Computed values

GGA-PBE predicts that Ga6In4NiSr2 [I4/mmm] has a unit cell volume (Z = 2) of 590.2 Å³. r2SCAN+rVV10 predicts that Al2CsI8In [R-3] has a volume of the unit cell (hexagonal axes, 36 atoms) of 1562 Å³.